Simulation summary

Q: What does DFT (PBE) give for HfGeSiN$_{4}$ (P2$_{1}$/m)?
A: The unit cell volume (Z = 2) is 185.7 Å³.

Task: estimate the HSE06 hybrid DFT result for Hf$_{4}$Ni$_{4}$AlGaSb$_{2}$ (I$\bar{4}$).
Answer: volume of the unit cell 426.0 Å³ and number of formula units Z 2

Task: estimate the r2SCAN+D3(BJ) result for Zr$_{3}$TeSe$_{5}$ (P31m).
Answer: volume of the unit cell (9 atoms) 240.1 Å³

Q: What does PBE+D3(BJ) give for W$_{2}$VS$_{4}$Se$_{2}$ (Cm)?
A: The unit cell volume (Z = 2) is 321.6 Å³.

Task: estimate the r2SCAN meta-GGA result for V2Ru5Si (Pbam).
Answer: volume of the unit cell (Z = 2) 210.2 Å³

Task: estimate the PBE+U result for Ag$_{2}$Ni$_{3}$NbO$_{8}$ (R$\bar{3}$m).
Answer: cell volume (hexagonal axes, 42 atoms) 512.8 Å³

Task: estimate the PET-MAD-S 1.6 (machine-learned potential) result for LiInSb (P-3m1).
Answer: cell volume V (Z = 2) 165.5 Å³

Task: estimate the r2SCAN+U result for Cu$_{2}$CoScO$_{5}$ (Pc).
Answer: volume of the unit cell (Z = 4) 387.4 Å³

Task: estimate the BEEF-vdW result for InCu (P6$_{3}$/mmc).
Answer: volume of the conventional unit cell (Z = 2) 80.64 Å³ and volume per atom 20.16 Å³

Q: What does DFT (PBE) give for magnesium tungstate (C2)?
A: The conventional cell volume is 981.7 Å³ and the number of atoms in the cell is 36.

Q: What does r2SCAN meta-GGA give for Cd$_{5}$Mg$_{2}$Se$_{7}$ (R3m)?
A: The volume of the unit cell (hexagonal axes, 42 atoms) is 1181 Å³.

Q: What does PBE+D3(BJ) give for In$_{2}$Sb$_{2}$SeTe$_{5}$ (Cm)?
A: The volume of the unit cell (20 atoms) is 601.3 Å³.

Task: estimate the r2SCAN meta-GGA result for SrZnIn$_{2}$Sn (I4mm).
Answer: unit cell volume (Z = 2) 265.9 Å³

Q: What does r2SCAN meta-GGA give for Hf8Al3GaS2 (P1)?
A: The unit-cell volume is 265.8 Å³ and the number of atoms in the cell is 14.

Task: estimate the DFT (PBE) result for CoPd (R$\bar{3}$m).
Answer: unit cell volume (hexagonal axes) 80.19 Å³ and number of formula units Z 3

Task: estimate the PET-MAD-S 1.6 (machine-learned potential) result for AlB2-type yttrium diboride.
Answer: unit cell volume (3 atoms) 36.72 Å³

Q: What does PBE+D3(BJ) give for aluminum selenide (P$\bar{3}$m1)?
A: The unit-cell volume (Z = 1) is 106.8 Å³ and the volume per atom is 21.35 Å³.

Task: estimate the r2SCAN meta-GGA result for cadmium tetraphosphide (P2$_{1}$/c).
Answer: unit cell volume (10 atoms) 206.9 Å³

Q: What does PET-MAD-S 1.6 (machine-learned potential) give for Pd$_{3}$GeSi$_{2}$ (P4/mmm)?
A: The unit cell volume is 89.13 Å³ and the number of atoms in the cell is 6.

Task: estimate the r2SCAN meta-GGA result for Mg$_{2}$Si$_{2}$GeO$_{8}$ (C2).
Answer: unit cell volume 244.4 Å³ and number of atoms in the cell 26

Task: estimate the r2SCAN+U result for K6Mn7Sb3O18 (P-1).
Answer: cell volume 965.6 Å³, number of formula units Z 2 and volume per atom 14.20 Å³

Q: What does PET-MAD-S 1.6+D3(BJ) (machine-learned potential) give for Bi$_{3}$ScSe$_{3}$Te$_{3}$ (R3m)?
A: The unit cell volume (hexagonal axes) is 915.3 Å³ and the number of atoms in the cell is 30.

Q: What does optB86b-vdW give for silver (Fm$\bar{3}$m)?
A: The volume of the conventional unit cell (4 atoms) is 68.46 Å³.

Task: estimate the r2SCAN+U result for Ni$_{3}$MoO$_{6}$ (P$\bar{3}$m1).
Answer: cell volume V 214.6 Å³ and number of formula units Z 2

Q: What does r2SCAN meta-GGA give for MoFe6Sn4 (I4/mmm)?
A: The cell volume V (Z = 4) is 774.8 Å³.

Q: What does r2SCAN meta-GGA give for B1 cerium monosulfide?
A: The cell volume (Z = 4) is 195.9 Å³.

Task: estimate the PET-OMAD-S (machine-learned potential) result for InAlBSb3 (Imm2).
Answer: unit cell volume (12 atoms) 318.9 Å³ and volume per atom 26.57 Å³

Task: estimate the r2SCAN meta-GGA result for TiCoRhSn (F$\bar{4}$3m).
Answer: volume of the unit cell (Z = 4) 240.2 Å³

Q: What does r2SCAN+U+rVV10 give for manganese orthosilicate (Fddd)?
A: The volume of the conventional unit cell (56 atoms) is 625.0 Å³ and the volume per atom is 11.16 Å³.

Task: estimate the DFT (PBEsol) result for Ca$_{2}$TaHfO$_{6}$ (R3).
Answer: cell volume V (hexagonal axes, 30 atoms) 377.6 Å³

Task: estimate the r2SCAN meta-GGA result for barium metaplumbate (R$\bar{3}$).
Answer: unit cell volume (hexagonal axes, 30 atoms) 524.6 Å³

Task: estimate the PET-OMat-S (machine-learned potential) result for Ga5N2PSb2 (R3m).
Answer: volume of the unit cell (hexagonal axes) 600.2 Å³ and number of formula units Z 3